Computed values

## orthorhombic Y2TiO5 [Pnma], interstitial Y
HSE06 results
remark: further charges may be stable
transition level above valence band (+3/+2): 3.60 eV
transition level below conduction band (+3/+2): 1.59 eV

## wurtzite zinc(II) oxide, (N_O–N_O) defect complex
HSE06 results
remark: the host may rearrange around N_O–N_O(+3)
transition level above valence band (+3/+2): 0.80 eV
transition level below conduction band (+3/+2): 1.73 eV